DFT results

Sc2SiTe (R-3m), temperature: 300, mass of: Te, mass: 28.1; Boltzmann equation in r2SCAN, with Te's mass set to 28.1; average frequency-normalised phonon broadening at 300 K from Boltzmann transport in r2SCAN with a modified mass for one element 0.57 %; coherence fraction κC/(κP + κC) at 300 K from r2SCAN BTE calculations with one element's mass modified 0.58 %; Γ_4ph/Γ_total of heat-carrying phonons at 300 K (r2SCAN, BTE, mass of one element changed) 9.9 %; mean free path above which phonons carry half of the heat at 300 K (Boltzmann transport equation, r²SCAN, altered mass for one element) 29.9 nm
eitelite Na₂MgC₂O₆, (0001)-oriented surface, top layer Na, then CO₃, from the bulk band edges; DFT-r2SCAN; surface IP 5.14 eV
Hg₂GeO₄ (Fddd, no. 70), native germanium interstitial, in equilibrium with the competing phases the host would decompose into; r2SCAN+rVV10 with HSE06 band edges (remark: further charges may be stable); defect formation energy at mid-gap 3.19 eV
2H-AlN, calcium-on-aluminum substitution adjacent to a missing aluminum atom; DFT-r2SCAN (remark: Ca_Al–v_Al(-4) may not be converged; Ca_Al–v_Al can rearrange into a lower defect); lowest obtained energy ΔE_min at 4.37 Å defect spacing and charge -4, measured from the closest-pair configuration 0.28 eV
PbSn₄Si₃ (R3m, no. 160); MS2; density of states within about 0.2 eV of the Fermi energy 0.112 states/eV per atom
Mg₂BiLi₃O₆ (C2/m, no. 12); r2SCAN shifted to the HSE06 gap; direct absorption onset at α = 1 μm⁻¹ 3.95 eV; calculated absorption onset energy minus bandgap 0.22 eV; direct absorption onset at α = 10 μm⁻¹ 4.25 eV; direct absorption coefficient at 589 nm 0.00 per μm; ideal PCE at 0.5 μm absorber thickness (direct transitions only) 0.0 %
R-3m Bi2GeTe4(0001) on Pnma SrV2O6(100); r2SCAN+rVV10 with HSE06 band edges; valence-band offset (Bi₂GeTe₄ minus SrV₂O₆) 3.53 eV
InB₃P₂Sb₂ (C2, no. 5); DFT-r2SCAN; mean P–neighbor distance (3 nearest neighbors) 2.031 Å